Computed values

1. OsCoGd2B4 in #11: r²SCAN unit cell volume (16 atoms) 196.2 Å³, volume per atom 12.26 Å³
2. GaPt2Mg2 in #71: r²SCAN unit cell volume 173.0 Å³, number of atoms in the cell 10
3. beta-GaLiO2: r2SCAN+rVV10 unit cell volume (16 atoms) 169.6 Å³
4. CrSiTeO7 in #1: r2SCAN+rVV10 unit cell volume (60 atoms) 728.4 Å³
5. ordered GaTe0.5S0.5 in #160: OFR2 unit cell volume (hexagonal axes) 256.9 Å³, number of atoms in the cell 12
6. PtRu6Rh in #187: HSE06 unit cell volume (8 atoms) 107.4 Å³
7. Y2Mg3As4 in #215: r²SCAN unit cell volume 260.3 Å³, number of atoms in the cell 9, volume per atom 28.92 Å³
8. FeB-type LaSi: LAK unit cell volume (8 atoms) 212.5 Å³, volume per atom 26.56 Å³
9. GaAlSe2Te in #160: rev-vdW-DF2 unit cell volume (hexagonal axes, Z = 3) 380.1 Å³, volume per atom 25.34 Å³
10. CuPdLa2Ge2 in #187: MACE-MPA-0 (machine-learned potential) unit cell volume (Z = 1) 139.4 Å³
11. Sr2Ni4GaGe3 in P-4m2: r²SCAN unit cell volume (10 atoms) 172.8 Å³
12. NiAg2SiO4 in #7: PBE+U unit cell volume 213.0 Å³, number of atoms in the cell 16, volume per atom 13.31 Å³